DFT results

trigonal CGd2N2O2 (P-3m1) by mTASK (remark: other calculations of this phase find no net moment) => magnetic moment per formula unit 14.0 μB